## Fe1 Mn1 Ti1 V1 (space group P4mm)
RPBE results
volume of the unit cell (4 atoms): 50.60 Å³

## Cr1 Mo1 Ta4 Ti4 (space group P-1)
optPBE-vdW results
volume of the unit cell (Z = 1): 168.7 Å³

## Hf1 O4 Sr2 (space group Pbam)
HSE06 hybrid DFT results
volume of the unit cell (Z = 2): 207.6 Å³
volume per atom: 14.83 Å³

## Pt1 Sr3 Zn2 (space group Pnma)
r2SCAN meta-GGA results
volume of the unit cell (Z = 4): 733.9 Å³

## B2 NiAl (space group Pm-3m)
DFT (PBEsol) results
volume of the unit cell: 23.44 Å³
number of atoms in the cell: 2
volume per atom: 11.72 Å³

## Cd1 S2 Se4 Zn5 (space group P1)
r2SCAN meta-GGA results
volume of the unit cell (12 atoms): 270.7 Å³

## Ga2 Li1 Ru1 (space group Fm-3m)
DFT (PBE) results
volume of the unit cell: 223.6 Å³
number of atoms in the cell: 16

## Cu2Co2PAs (space group P4mm)
DFT (PBEsol) results
volume of the unit cell: 70.95 Å³
number of formula units Z: 1